Computed values

compound & symmetry & case & functional & result \\
\hline
cadmium manganese sulfide CdMn$_4$S$_5$ & I4/m & - & DFT (r2SCAN) & density 4.56 g/cm³; energy above competing phases 68 meV/atom; cohesive energy 3.87 eV/atom \\
C$_{12}$H$_{18}$O$_2$S & C2 & - & r²SCAN+SOC & r2SCAN gap with the coupling 3.61 eV \\
Ga2BP3 & Imm2 & on the lattice of Al2BP3 & ωB97X & theoretical smallest direct gap 6.700 eV \\
Ca5Pd2Ga & I4/mcm & - & DFT (r2SCAN) & shear modulus 19.9 GPa; Young's modulus 50.9 GPa; Poisson ratio 0.28; density 3.70 g/cm³; hydrostatic bulk modulus 38.7 GPa; universal anisotropy index 0.51 \\